Calculated properties

We ran r2SCAN+rVV10 on the (001) YAgSn<sub>2</sub>Se<sub>4</sub> surface (P2/m) (half a layer of Sn termination above 2 Se, from the bulk band edges) and found that its VBM depth below vacuum is 3.87 eV. When the (001) IrPTe surface (Pbca) (6.1 Å thick) is calculated with DFT (LDA), the VBM depth below vacuum is 5.15 eV. We ran DFT-r2SCAN on the (111) Zn<sub>2</sub>Ti<sub>3</sub>O<sub>8</sub> surface (C2/m) (O termination above O and Ti, from the bulk band edges) and found that its VBM depth below vacuum is 7.38 eV. We ran DFT-r2SCAN on the (010) surface of CaNb2O4 (Pbcm) (ending in Ca over 4 O, from the bulk band edges) and found that its VBM depth below vacuum is 1.96 eV. We ran DFT-r2SCAN on the (121) strontium iodide surface (Pbca) and found that its VBM depth below vacuum is 6.40 eV. We ran r2SCAN+U on the (001) surface of SrCaCo(PO4)2 (P-1) (ending in Co over O, from the bulk band edges) and found that its VBM depth below vacuum is 5.59 eV. We ran DFT-r2SCAN on the (100) In<sub>2</sub>MoO<sub>6</sub> surface (P4<sub>2</sub>/mnm) (O termination above 2 O, from the bulk band edges) and found that its VBM depth below vacuum is 7.81 eV. We ran DFT-HSE06 on the (102) surface of Cu4CdZnSn2S8 (P-42m) (ending in S over Cu2ZnSnS2, from the bulk band edges) and found that its VBM depth below vacuum is 5.90 eV. When the (011) BaIn<sub>2</sub>Se<sub>4</sub> surface (Fddd) (4 Se termination above In, from the bulk band edges) is calculated with r2SCAN+rVV10, the VBM depth below vacuum is 6.15 eV. When a KBiP2S7(010) slab (P2_1/c) (terminated by S over KS, from the bulk band edges) is calculated with r2SCAN+rVV10, the VBM depth below vacuum is 5.88 eV. When the (010) Ba<sub>3</sub>MgGe<sub>2</sub> surface (Ibam) (15.3 Å thick) is calculated with DFT-r2SCAN, the VBM depth below vacuum is 1.97 eV. We ran DFT-r2SCAN on the (010) RuSbAs surface (Pmn2<sub>1</sub>) (As termination above Ru, from the bulk band edges) and found that its VBM depth below vacuum is 5.31 eV. We ran DFT-HSE06 on the (010) surface of MnGeO4 (Cmmm) (ending in O over MnGeO2, from the bulk band edges) and found that its VBM depth below vacuum is 8.89 eV. When the (121) yttrium indium oxide surface (Pnma) (O termination above 2 O, from the bulk band edges) is calculated with DFT-HSE06, the VBM depth below vacuum is 7.37 eV. When the (10-10) RbScCr<sub>2</sub>O<sub>8</sub> surface (P-3m1) (O (out of CrO<sub>2</sub>) termination above CrO (out of CrO<sub>2</sub>) and 2 O, from the bulk band edges) is calculated with DFT-HSE06, the VBM depth below vacuum is 9.77 eV. When the (10-1) Sr<sub>3</sub>Cu<sub>3</sub>(PO<sub>4</sub>)<sub>4</sub> surface (C2/c) (SrO termination above O, P, O, O, Cu, O, PO, O, O, SrCu, O, O, PO, O, Cu, O, O, P, O, SrO, SrO, O, P, O, O, Cu, O and O, from the bulk band edges) is calculated with DFT-HSE06, the VBM depth below vacuum is 6.05 eV. When the (001) sodium hydroxide surface (P2<sub>1</sub>/m) (H termination above O, from the bulk band edges) is calculated with r2SCAN+rVV10, the VBM depth below vacuum is 4.24 eV. We ran DFT-r2SCAN on the (010) Ba<sub>2</sub>SiO<sub>2</sub>S<sub>2</sub> surface (P2<sub>1</sub>/m) (9.1 Å thick) and found that its VBM depth below vacuum is 5.69 eV. We ran DFT-HSE06 on the (001) β-magnesium pyrovanadate surface (O termination above O, Mg and V, from the bulk band edges) and found that its VBM depth below vacuum is 8.28 eV. When the (001) In<sub>4</sub>AsP<sub>3</sub> surface (Amm2) (half a layer of In termination above AsP, from the bulk band edges) is calculated with r2SCAN+rVV10, the VBM depth below vacuum is 4.83 eV. When the (100) cubic cesium antimonide surface (half a layer of Cs termination above CsSb, from the bulk band edges) is calculated with DFT-HSE06 (remark: The ionisation energy lies outside the usual range, so it may be wrong), the VBM depth below vacuum is 1.52 eV. As measured, Cs3Sb (phase not stated) has a surface ionisation energy of 2.05 eV (intrinsic photoelectric threshold). We ran DFT-r2SCAN on the (110) AgMg<sub>2</sub>GaS<sub>4</sub> surface (I-42m) (S termination above 2 Mg, from the bulk band edges) and found that its VBM depth below vacuum is 6.22 eV. We ran DFT-HSE06 on the (0001) BeB<sub>12</sub>C<sub>2</sub> surface (R-3m) (3 B termination above C, from the bulk band edges) and found that its VBM depth below vacuum is 5.91 eV. When the (11-20) lithium azide surface (R-3m) (6.5 Å thick) is calculated with sX-LDA, the VBM depth below vacuum is 6.92 eV. We ran DFT-HSE06 on the (110) surface of TiP2S6 (Fdd2) (ending in P over half a plane of S, 3 S and P, from the bulk band edges) and found that its VBM depth below vacuum is 6.63 eV. We ran DFT-HSE06 on the (11-20) La<sub>3</sub>AuSiS<sub>7</sub> surface (P6<sub>3</sub>) (La termination above S, La and 2 S, from the bulk band edges) and found that its VBM depth below vacuum is 4.59 eV. We ran r2SCAN+rVV10 on the (100) bismuth oxyselenide surface (C2/c) (Bi termination above O, from the bulk band edges) and found that its VBM depth below vacuum is 4.48 eV. Measurements on Bi2O2Se (I4/mmm) find a surface ionisation energy of 5.1 eV (n-type, valence band level). When the (010) surface of CoP2 (P21/c) (ending in P over Co, from the bulk band edges) is calculated with DFT-HSE06, the VBM depth below vacuum is 5.91 eV. We ran HSE12s on the (110) zinc-blende indium phosphide surface (6.2 Å thick) and found that its VBM depth below vacuum is 5.65 eV. Measurements on it find a surface ionisation energy of 5.69 eV (zincblende, (110) face, 300 K, photoemission). When the (100) Al<sub>2</sub>SbAs surface (P-4m2) (AlSb termination above AlAs, from the bulk band edges) is calculated with r2SCAN+rVV10, the VBM depth below vacuum is 5.27 eV. When the (110) surface of perovskite SrTaO2N (I4/mcm) (ending in O over Ta2N2, from the bulk band edges) is calculated with DFT-r2SCAN, the VBM depth below vacuum is 5.48 eV. When the (110) zinc metaborate surface (C2/c) (O termination above B, from the bulk band edges) is calculated with DFT-HSE06, the VBM depth below vacuum is 8.69 eV.